First-principles data

| compound | symmetry | case | theory | remark | result |
|---|---|---|---|---|---|
| Sn3Se2S | Immm, No. 71 | - | r2SCAN+rVV10 | - | Fermi-level density of states 0.012 per eV per atom |
| TeBr4 | C2/c | - | r2SCAN+rVV10 | - | average Bader volume of Te 20.3 Å³; average Bader volume of Br 36.6 Å³ |
| GeSb4Se7 | P-3m1, No. 164 | - | r2SCAN+rVV10 | doubtful: the gap is so narrow that the bands may be inverted | direction-averaged hole mass m_h (harmonic mean) 0.170 m_0 |
| cadmium silicon phosphide | I-42d, No. 122 | - | derived from HSE06, and from the study of doping limits (r2SCAN, against HSE06's band edges) | - | Fermi energy range ΔE_F between the two doping limits 2.17 eV |
| Mg5LaAg4 | P4/mmm, No. 123 | neutral Vac_Ag (site 2 of 2), 40-atom cell, μ_i = μ_i(pure element) | DFT (LDA) | doubtful: it includes the strain energy of another functional's geometry | energy of formation 0.91 eV |
| YScOsO6 | P-31c, No. 163 | - | DFT-r2SCAN | - | Curie temperature 198 K; mean-field critical temperature 251 K; Curie-Weiss temperature θ_CW 251 K; width of the magnon spectrum 87 meV |
| C12H10Br4 | P-1, No. 2 | - | r2SCAN+rVV10 | - | computed minimum vertical gap between the valence and conduction bands 3.71 eV |
| Pd2PtSn | P4/mmm, No. 123 | - | HISS | - | computed E_gap 0.00 eV |
| Sr8As5Te | I-4, No. 82 | - | r2SCAN+rVV10 | - | avg. Bader charge (Sr) 1.39 e; avg. Bader charge (As) -1.92 e; avg. Bader charge (Te) -1.49 e |
| Mg3MnO2(BO3)2 | C2/m, No. 12 | T = 600 K | r2SCAN+U | - | median v_g of heat-carrying phonons along the κ_max direction 3.5 km s⁻¹; median heat-carrier lifetime in the most thermally conductive direction 2.3 ps |
| cubic LaZn(110)/tetragonal Cs2HgO2(001) stack | - | - | r2SCAN+rVV10 | this method failed a lab check: work of separation | work of interfacial separation 1.40 J/m² |
| InAu2Sb | R-3m, No. 166 | +2.4% [1-100] uniaxial strain, lateral dimensions fixed | DFT-r2SCAN | - | electronic density of states near the Fermi level (within about 0.2 eV) 0.440 states/eV per atom; average Fermi velocity 10.93 10⁵ m/s; E_strained − E_unstrained 4.577 meV atom⁻¹; uniaxial stress (tension positive) 2.628 GPa |